Computed values

Na2LaAgI6 [P-3m1]
functional: r²SCAN
unit cell volume: 581.9 Å³
number of atoms in the cell: 10

Zr4MoSb [P-3m1]
functional: r²SCAN
cell volume (Z = 1): 125.7 Å³
volume per atom: 20.95 Å³

Nb3In [P4/mmm]
functional: r2SCAN+rVV10
cell volume (4 atoms): 74.67 Å³

KMgI2Cl [P21/m]
functional: r2SCAN+rVV10
unit-cell volume (10 atoms): 337.4 Å³
volume per atom: 33.74 Å³

Ag2CdGeO4 [C2/m]
functional: r²SCAN
conventional cell volume: 215.4 Å³
number of atoms in the cell: 16

Ag2ZnSnS4 [I-4]
functional: HSE06
unit cell volume: 372.7 Å³
number of atoms in the cell: 16

ScHf3N4 [Pm-3m]
functional: PBEsol+SOC
conventional cell volume (Z = 1): 90.01 Å³

Am4OBr6 [P63mc]
functional: r2SCAN+rVV10
unit cell volume: 606.8 Å³
number of atoms in the cell: 22